First-principles data

CoPO4 (space group P21/c) was studied in r2SCAN+U, where its m_e* (DOS) equals 12 m0, its effective density of states in the conduction band at 300 K equals 9.9e+20 per cm³, its energy separation to the next conduction band of the same spin equals 0.00 eV, its m_h* equals 12 m0, its m*_DOS,h equals 14 m0 and its VB effective density of states at 300 K equals 1.3e+21 per cm³.
TlMnSnCl5 (space group C2/c) was studied in r2SCAN+U+rVV10, where its m_e* (DOS) equals 2.0 m0, its effective density of states in the conduction band at 300 K equals 7.1e+19 per cm³, its energy separation to the next conduction band of the same spin equals 0.10 eV, its m_h* equals 2.1 m0, its m*_DOS,h equals 3.3 m0 and its VB effective density of states at 300 K equals 1.5e+20 per cm³.
LiTl₂PSe₄ (space group I4̄) was studied in r2SCAN+rVV10, where its m_e* (DOS) equals 1.6 m0, its effective density of states in the conduction band at 300 K equals 5.1e+19 per cm³, its energy offset of the second conduction band from the first equals 0.67 eV, its m_h* equals 0.62 m0, its m*_DOS,h equals 0.95 m0 and its VB effective density of states at 300 K equals 2.3e+19 per cm³.
Cs2BeSiS4 (space group Fddd) was studied in r2SCAN+rVV10, where its m_e* (DOS) equals 1.6 m0, its effective density of states in the conduction band at 300 K equals 5.3e+19 per cm³, its energy offset of the second conduction band from the first equals 0.00 eV, its m_h* equals 1.9 m0, its m*_DOS,h equals 3.5 m0 and its VB effective density of states at 300 K equals 1.6e+20 per cm³.
Within r2SCAN+rVV10, NH₄(H₃PO₄)(H₂PO₄) (space group P2₁/c) is found to have a m_e* (DOS) of 0.52 m0, an effective density of states in the conduction band at 300 K of 9.3e+18 per cm³, an energy offset of the second conduction band from the first of 1.46 eV, a m_h* of 44 m0, a m*_DOS,h of 23 m0 and a VB effective density of states at 300 K of 2.8e+21 per cm³.
Within r2SCAN, HfZrIr₂As₂ (space group Pm) is found to have a m_e* (DOS) of 0.062 m0, an effective density of states in the conduction band at 300 K of 3.8e+17 per cm³, an energy offset of the second conduction band from the first of 1.27 eV, a m_h* of 0.45 m0, a m*_DOS,h of 1.6 m0 and a VB effective density of states at 300 K of 4.9e+19 per cm³.
Pt(NH₃)₂Cl₂ (space group P1̄) was studied in r2SCAN+rVV10, where its m_e* (DOS) equals 2.5 m0, its effective density of states in the conduction band at 300 K equals 9.7e+19 per cm³, its energy offset of the second conduction band from the first equals 0.14 eV, its m_h* equals 0.92 m0, its m*_DOS,h equals 6.9 m0 and its VB effective density of states at 300 K equals 4.5e+20 per cm³.
Sm₃Re₂O₉ (space group P1̄) was studied in r2SCAN, where its m_e* (DOS) equals 3.3 m0, its effective density of states in the conduction band at 300 K equals 1.5e+20 per cm³, its energy offset of the second conduction band from the first equals 0.34 eV, its m_h* equals 4.5 m0, its m*_DOS,h equals 4.8 m0 and its VB effective density of states at 300 K equals 2.6e+20 per cm³.